Simulation summary

## AgCrTeF2 (P4/mmm)
DFT (r2SCAN) results
remark: without LO-TO splitting
highest phonon wavenumber at q = 0 (without LO–TO splitting): 472 cm^-1

## LiTcO$_{4}$·3H$_{2}$O (P6$_{3}$mc, #186)
r2SCAN+rVV10 results
remark: without LO-TO splitting
highest phonon wavenumber at q = 0 (without LO–TO splitting): 3618 cm^-1

## AuNb$_{2}$B$_{2}$ (Cmmm, #65)
PET-OMAD-S (machine-learned potential) results
remark: without LO-TO splitting
highest phonon wavenumber at q = 0 (without LO–TO splitting): 916 cm^-1

## SnAuLa (F-43m, #216)
DFT (r2SCAN) results
remark: without LO-TO splitting
highest phonon wavenumber at q = 0 (without LO–TO splitting): 136 cm^-1

## WHfS$_{2}$Te$_{2}$ (P-6m2, #187)
r2SCAN+rVV10 results
remark: without LO-TO splitting
highest phonon wavenumber at q = 0 (without LO–TO splitting): 377 cm^-1

## Y5Ni2Bi (I4/mcm)
DFT (r2SCAN) results
remark: without LO-TO splitting
highest phonon wavenumber at q = 0 (without LO–TO splitting): 166 cm^-1

## TiHfSi (P4/nmm, #129), uniaxial strain ε = +0.8% along [110]
HISS results
remark: without LO-TO splitting
highest phonon wavenumber at q = 0 (without LO–TO splitting): 376 cm^-1

## Pb$_{2}$SnCGe$_{2}$ (I-4m2, #119), +3.6% shear deformation between [001] and [110]
DFT (PBEsol) results
remark: without LO-TO splitting
highest phonon wavenumber at q = 0 (without LO–TO splitting): 407 cm^-1

## Sn$_{2}$BiNaO$_{6}$ (Imm2, #44)
r2SCAN+D3(BJ)-ATM results
remark: without LO-TO splitting
highest phonon wavenumber at q = 0 (without LO–TO splitting): 744 cm^-1

## germanium(II) sulfide (Pmma, #51)
r2SCAN+rVV10 results
remark: has imaginary modes; without LO-TO splitting
highest phonon wavenumber at q = 0 (without LO–TO splitting): 429 cm^-1

## Ba$_{2}$SiP$_{2}$ (P2$_{1}$/c, #14)
r2SCAN+rVV10 results
remark: without LO-TO splitting
highest phonon wavenumber at q = 0 (without LO–TO splitting): 529 cm^-1

## Zn2SiO4-V (Imma)
DFT (r2SCAN) results
remark: without LO-TO splitting
highest phonon wavenumber at q = 0 (without LO–TO splitting): 916 cm^-1